formula	space group	method	result
CdLiK₂Cl₅	Cmc2₁	r2SCAN+rVV10	volume of the conventional unit cell 897.8 Å³; number of atoms in the cell 36
Cs₃AuO (cesium auride oxide)	Pm3̄m	DFT-r2SCAN	cell volume V (5 atoms) 196.3 Å³; volume per atom 39.26 Å³
CuPdBa₂	Amm2	DFT-r2SCAN	conventional cell volume (8 atoms) 252.7 Å³
VNbS₄	P6̄m2	DFT (LDA)	unit cell volume (Z = 1) 103.5 Å³; volume per atom 17.26 Å³
ordered TiTa₀.₅Nb₀.₅Ge₂As₂	I4mm	DFT-HSE06	unit-cell volume (24 atoms) 396.6 Å³
bismuthinite (bismuth sulfide)	-	SevenNet-0+D3(BJ) (machine-learned potential)	conventional cell volume (Z = 4) 476.9 Å³; volume per atom 23.84 Å³
Zn₄Mn₄Ba₃As₄Te₅	P4̄m2	r2SCAN+rVV10	volume of the unit cell (Z = 1) 527.4 Å³
Sc2NiPt	Fm-3m	DFT-r2SCAN	unit cell volume (Z = 4) 267.5 Å³
Sn₂Cu₅S₇	C2	DFT-PBE	conventional cell volume (28 atoms) 562.8 Å³; volume per atom 20.10 Å³
ScSr₂SbO₆	I4/m	DFT-PBE	cell volume (Z = 2) 268.7 Å³
ordered SnPtS₁.₅Se₁.₅Te	Pm	DFT-PBEsol	cell volume V (12 atoms) 280.9 Å³
Al₃₈CdTiSb₄₀	R3m	r2SCAN+rVV10	unit-cell volume (hexagonal axes) 7044 Å³; number of atoms in the cell 240
Cs2InH5	P4/mmm	DFT-HSE06	cell volume (Z = 1) 178.1 Å³; volume per atom 22.26 Å³
Cu₃PO₄ (copper(I) phosphate)	P3̄m1	DFT-r2SCAN	unit cell volume (Z = 2) 181.8 Å³
PdLiH	P4/mmm	r2SCAN+rVV10	volume of the unit cell 29.88 Å³; number of formula units Z 1
CuTaSi	P4/nmm	DFT-r2SCAN	unit cell volume 82.62 Å³; number of formula units Z 2